Simulation summary

Ba4 S3 Se1 (No. 65), Se vacancy; r²SCAN+rVV10 with HSE06 band edges (remark: further charges may be stable); photoluminescence linewidth at 300 K for recombination of a valence-band hole with the defect in charge state +1: 0.44 eV
cadmium orthovanadate (No. 14); hybrid DFT (HSE06); calculated energy band gap: 4.43 eV
Bi2 La1 O4 Se2 Y1 (No. 38); DFT (r2SCAN); average high-frequency dielectric constant: 7.640; mean long-wavelength refractive index: 2.764
D019 MoCo3 (P63/mmc); DFT (r2SCAN); unscreened intraband plasma energy: 2.43 eV; lowest plasmon frequency: 10.41 eV; αs (opaque sample): 33 %; VLT (10 nm film): 8 %; mean interband ε″ (800–2500 nm): 62
Al2O3-MgO glass (molar ratio 77:23); r²SCAN+rVV10 (remark: a learned potential made the glass); amorphous limit of thermal conductivity (Cahill–Pohl) at 300 K: 1.4 W/m-K; Cahill-Pohl minimum thermal conductivity at high temperature: 1.9 W/m-K; longitudinal acoustic velocity: 8.01 km s⁻¹; S-wave velocity: 4.36 km s⁻¹
Cu1 La1 Mg1 P2 (No. 156); DFT (r2SCAN); m* of holes parallel to the (001) plane: 0.44 m_0; hole effective mass along the c axis: 0.90 m_0
Mg1 Se5 Y4 (No. 87); DFT (r2SCAN); unscreened intraband plasma energy: 3.92 eV; minimum Drude plasma frequency over polarization directions: 3.36 eV; lowest plasmon frequency: 2.48 eV; photon-energy span of the clear window above the plasmon: 0.23 eV; LSPR quality factor −ε′/ε″ (λ = 633 nm): 1.2; αs (opaque sample): 41 %
amorphous HfAl2O5, interstitial N; hybrid DFT (HSE06) (remark: this method missed its lab check; a learned potential made the glass); trap level σ over sites (vertical transition -3 → -2, energies from Ev): 0.33 eV
Sr6PdCu (R-3); DFT (r2SCAN); stiffness coefficient c15: -0.2 GPa
Hf2 O8 Ti1 Zr1 (No. 12), +1.5% biaxial strain in (001), no Poisson relaxation; DD-r²SCANH; calculated smallest direct gap: 4.477 eV
CH3EuO7S (No. 76); r²SCAN+rVV10; net magnetization: 0.46 μB/atom
Ba2 O6 Sr1 Te1 (No. 148), at T = 300 K; DFT (r2SCAN); lattice heat conductivity: 0.87 W/m-K; monoisotopic lattice thermal conductivity: 0.87 W/m-K; lattice thermal conductivity κL for 100 nm grains: 0.86 W/m-K; lattice thermal diffusivity αL: 0.41 mm²/s; ρc_v: 2.12 MJ/(m³ K); Cv-weighted anharmonic phonon linewidth as % of frequency: 6.9